DFT results

At the r2SCAN level, ZrPtAl (Pnma) shows an average Bader charge of Zr of 1.71 e, an average Bader charge of Pt of -3.45 e and an average Bader charge of Al of 1.75 e.
At the r2SCAN level, Na2LiBe2H7 (P-421m, tetragonal) shows a modulus of rigidity of 18.1 GPa, an elastic modulus (E) of 44.6 GPa, a Poisson's ratio (μ) of 0.23, a theoretical density of 1.07 g/cc, a bulk modulus (K) of 27.7 GPa and a universal elastic anisotropy index of 0.17.
According to r2SCAN, Mg2Hg2S3Se (R3m) (-3% biaxial strain in the (11-20) plane, other dimensions held) has an E_strained − E_unstrained of 18.41 meV per atom and an average in-plane stress (tensile positive) of -4.117 GPa.
At the r2SCAN level, Tl2LiAlH6 (Fm-3m) shows a formation energy of 0.01 eV/atom.
At the HSE06 level, the (11-1) surface of alpha-Bi2O3 (P21/c) (ending in O over Bi, Bi, O and BiO2, from the bulk band edges) shows a surface electron affinity χ of 2.23 eV.
At the r²SCAN+rVV10 level, InSnTe (R-3m, rhombohedral) (600 K) shows a lattice thermal conductivity κ_L of an individual 100 nm crystallite along the a axis of 1.7 W/(m·K), an intragranular κ_lat along the b axis (grain size 100 nm) of 1.7 W/(m·K) and a c-axis κ_ph within one 100 nm crystallite of 0.34 W/(m·K).
At the r2SCAN level, a (102)-oriented surface of Egyptian blue (CaCuSi4O10) (top layer O, then O and Cu) shows an atom-projected moment m of the Cu atoms closest to the surface of 0.54 Bohr magnetons.
According to r2SCAN, Li3Mg4Cu (P4/mmm) has an average Bader charge of Li of 0.83 e, an average Bader charge of Mg of 0.00 e and an average Bader charge of Cu of -2.50 e.
At the r2SCAN level, La2MgPd2 (P4/mbm, tetragonal) shows a Mg quadrupolar coupling constant C_Q (absolute value) of 2.67 MHz, a max. NQR freq. (Mg) of 0.801 MHz, a V_zz(Pd) of 8.23 ×10²¹ V/m², a η_Q(Pd) of 0.72, a Pd quadrupolar coupling constant C_Q (absolute value) of 131 MHz and a max. NQR freq. (Pd) of 36.4 MHz.
According to r2SCAN, ZrPd14In (P4/mmm, tetragonal) has an unscreened free-carrier plasma energy ħω_p of 4.05 eV, a minimum Drude plasma frequency over polarization directions of 3.62 eV, a plasmonic FOM (−Re ε/Im ε) at 633 nm of 0.33, a solar absorptance at zero transmittance of 34 %, a luminous transmittance of a 10 nm thick film of 21 % and a bandwidth of hyperbolic dispersion of 0.00 eV.
At the r2SCAN level, Zr5CoBi3 (P63/mcm, hexagonal) shows a volume dependence of the magnetic moment, ∂ln m/∂ln V of 0.84 and a bulk modulus (K) of 105 GPa.
According to r2SCAN, Co-site Fe in CaCo2BP (I4mm, tetragonal) (site fraction 1/10) has a mean density of states in a window of roughly ±0.4 eV centred on E_F of 0.403 states/eV per atom.